DFT results

PBE0 run on tetragonal Li₂SrHfO₄ in I4̄2m finished: Eg (PBE0) = 6.66 eV